First-principles data

## PdZn₈Zr₃ in R3m
r2SCAN results
unit cell volume (hexagonal axes): 568.4 Å³
number of atoms in the cell: 36

## Na4H3F in I4/mmm
PBEsol results
volume of the unit cell: 213.5 Å³
number of formula units Z: 2